Calculated properties

compound  symmetry  system  lab value  functional  remark  result
hexagonal NiY6Te2  P-62m  -  -  r2SCAN+rVV10  -  B0 64 GPa
monoclinic ordered Mg0.75Zn0.25O  Cm  F dopant on an O site, 2a site (0.3, 0, 0.3), most favorable growth conditions for the defect  -  r2SCAN with HSE06 band edges  further charges may be stable  charge-state +1 formation energy (EF at the VB maximum) -2.32 eV; charge-state 0 formation energy (EF at the VB maximum) 1.89 eV
monoclinic ZnNa2GeO4  Pc  -  -  DD-r2SCANH with spin-orbit coupling  -  calculated energy band gap 6.53 eV
rhombohedral Ga12RhMg6  R-3  -  -  DFT-r2SCAN  -  Vzz at the Mg nucleus -0.59 ×10²¹ V/m²; asymmetry parameter η of the Mg EFG tensor 0.96; magnitude of CQ(Mg) 2.83 MHz; highest NQR transition frequency for Mg 0.754 MHz; Vzz at the Rh nucleus 0.95 ×10²¹ V/m²; asymmetry parameter η of the Rh EFG tensor 0.00
orthorhombic In5Ag2Sr  Immm  -  -  DFT-r2SCAN  -  elastic stiffness constant C44 19.3 GPa; elastic stiffness constant C55 20.4 GPa; elastic stiffness constant C66 24.4 GPa
YZr2Ir2In3  Amm2  -  -  DFT-r2SCAN  -  N(EF) 0.55 per eV per atom
orthorhombic S  Cmme  at a pressure of 0.5 GPa  -  DFT (LDA)  -  lowest zone-center optical phonon frequency (negative if imaginary) 83.94 1/cm
monoclinic BiAg4F7  C2/m  -  -  r2SCAN+rVV10  -  mean atomic volume 15.2 Å3/atom
beta-Mg3As2  P-3m1  -  Mg3As2 (phase not stated): formation enthalpy = -88.8 kcal/mol, or -0.77 eV/atom (298 K)  DFT-HSE06  -  ΔHf -0.72 eV/atom
monoclinic SrGeO3(10-1) with a rhombohedral AlF3(01-12) overlayer  -  -  -  r2SCAN+rVV10  -  work per unit area to separate the interface into two free surfaces 1.18 J m-2; d_min (film–substrate) 1.79 Å; dipole potential step across the interface 2.31 eV
(100) monoclinic ZnSr2AsN surface  P2_1/m  SrN termination above Sr, from the bulk band edges  -  DFT-r2SCAN  -  conduction band minimum below the vacuum level 1.14 eV
rhombohedral In2Hg3Se5S  R3  -  -  r2SCAN+rVV10  -  Vzz at the S nucleus 4.96 ×10²¹ V/m²; asymmetry parameter η of the S EFG tensor 0.00; magnitude of CQ(S) 8.33 MHz; highest NQR transition frequency for S 4.16 MHz
Fm-3m AgCl(100) on Pnma Sb2Se3(100)  -  -  -  r2SCAN+rVV10  -  work per unit area to separate the interface into two free surfaces 0.411 J m-2; d_min (film–substrate) 2.63 Å; dipole potential step across the interface 0.721 eV
tetragonal InSc  P4/mmm  -  -  DFT-r2SCAN  -  absorptive part of the interband relative permittivity at 0.5 eV 36; absorptive part of the interband relative permittivity at 0.75 eV 26; absorptive part of the interband relative permittivity at 1 eV 27; absorptive part of the interband relative permittivity at 1.25 eV 14; absorptive part of the interband relative permittivity at 1.5 eV 16; absorptive part of the interband relative permittivity at 2 eV 16
Ti2Cu  Cmcm  -  -  DFT-r2SCAN  -  dNN(Ti–Cu) 2.62 Å; shortest Ti–Ti distance 2.78 Å
rhombohedral Mn4CaSe8  R-3m  -  -  DFT-r2SCAN  -  mean atomic volume 24.9 Å3/atom